DFT results

Compound; Space group; Method; Result
thallium(I) perrhenate (TlReO4); P-1; r2SCAN+rVV10; "volume of the unit cell 203.8 Å³; number of formula units Z 2"
Co2TiO5; Cmcm; PBE+U; "volume of the conventional unit cell (Z = 4) 331.2 Å³; volume per atom 10.35 Å³"
Cd2Sn2NAs3; C2; r2SCANh; cell volume V (16 atoms) 388.5 Å³
Pd2Sb; Cmc21; r2SCAN; volume of the unit cell (24 atoms) 422.2 Å³
C6H2Br2N2O; P212121; r2SCAN+D3(BJ); "unit cell volume 729.7 Å³; number of atoms in the cell 52"
TiPdGe; P-6m2; r2SCAN; "conventional cell volume 46.11 Å³; number of formula units Z 1"
TiNbVSn; F-43m; PBEsol; "unit cell volume 264.3 Å³; number of formula units Z 4"
Sr4RhMnO8; P4/mmm; PBE+U; "conventional cell volume 192.4 Å³; number of formula units Z 1"
CaGa2As2; R-3m; r2SCAN; "volume of the conventional unit cell (hexagonal axes) 343.8 Å³; number of formula units Z 3"
Sn6SSe4Te; P3m1; PBEsol; unit-cell volume (12 atoms) 319.0 Å³
α-PbO2-type stannic oxide; -; PBEsol; cell volume V (12 atoms) 143.6 Å³
La3Al2N3; I4/mmm; r2SCAN; "volume of the unit cell 292.5 Å³; number of formula units Z 2; volume per atom 18.28 Å³"
dibarium silicide (Ba2Si); Fm-3m; r2SCAN+D3(BJ); "cell volume V 508.4 Å³; number of formula units Z 4"
LiCu2TaSe4; P-42m; r2SCAN; unit cell volume (8 atoms) 200.2 Å³
YCrSbO6; P-31c; r2SCAN+U; volume of the unit cell (18 atoms) 219.6 Å³
Ga2AlNAs2; Cm; r2SCAN; unit cell volume (12 atoms) 218.6 Å³